Computed values

r²SCAN predicts that monoclinic Cu2MgSiSe3S (Cm, monoclinic) has a conduction-band effective mass of 0.21 mₑ.

r²SCAN predicts that FeB-type MnB (Pnma, orthorhombic) (remark: metallic, and in good metals electrons carry most of the heat) has a carrier thermal conductivity LσT at room temperature calculated with PBEsol of 29 W/mK, a B/G of 1.40, a speed of longitudinal sound waves of 9.00 km/s, a transverse elastic wave velocity vt of 5.44 km/s, an average sound velocity of 6.02 km/s, a Debye characteristic temperature of 884 K and a minimal lattice thermal conductivity (k_min) of 2.7 W/mK. Experiment gives it a Debye temperature of 356 K (calorimetric, low-temperature specific heat).

PET-OMat-S (machine-learned potential) gives orthorhombic Sn2V2CGe3 (Pmm2, orthorhombic) a lowest optical-branch frequency at the BZ center (negative for an imaginary mode) of -109.2 cm^-1.

PET-OMat-S (machine-learned potential) gives cubic HfRuNiAl (F-43m, cubic) a lowest optical-branch frequency at the BZ center (negative for an imaginary mode) of 172.8 cm^-1.

r²SCAN gives monoclinic Y6Mg2C (C2/m, monoclinic) a wavelength of the dip in R(λ) of 460 nm and a reflectivity at the bottom of the spectral dip of 36 %.

r2SCAN with HSE06's shift predicts that amorphous Si0.91B0.09O0.76N0.79 (remark: a learned potential made the glass) has a calculated Tauc-plot optical bandgap of 5.161 eV and a RI at 633 nm of 1.721.

GGA-PBEsol gives trirutile Li2TiF6 (at 6 GPa) a ΔV/V0 of -8.372 %.

r2SCAN+rVV10 predicts that NbC(100)/single-layer GeSe has an ideal work of separation (unrelaxed) of 0.801 J/m2, a monolayer–substrate separation of 2.97 Å, a WF of the contact of 3.70 eV and a ΔE_vac on adding the sheet of 0.220 eV.

HSE gives YCm3(PO4)4 (Cm) a calculated energy gap of 7.02 eV.

r²SCAN predicts that orthorhombic Cs2LiH3 (Cmcm, orthorhombic) has an absolute value of the nuclear quadrupole coupling constant of lithium of 0.112 MHz and a maximum lithium nuclear quadrupole resonance (NQR) frequency of 0.060 MHz.

r2SCAN and r2SCAN+rVV10 gives rhombohedral P2TeSe6 (R3, rhombohedral) a largest linear electro-optic coefficient of 6.09 pm/V, a max. electro-optic FOM (n³r) of 162 pm/V and a maximum electro-optic figure of merit n³r/ε (ε along the field) of 13.7 pm/V.

r²SCAN predicts that orthorhombic RbMgAlS3 (Cmcm, orthorhombic) has an absolute value of the nuclear quadrupole coupling constant of magnesium of 6.97 MHz, a maximum magnesium nuclear quadrupole resonance (NQR) frequency of 2.09 MHz, an electric field gradient Vzz at Al of -2.83 ×10²¹ V/m², an EFG asymmetry parameter η at the Al site of 0.29, an absolute value of the nuclear quadrupole coupling constant of aluminum of 10.0 MHz and a maximum aluminum nuclear quadrupole resonance (NQR) frequency of 2.96 MHz.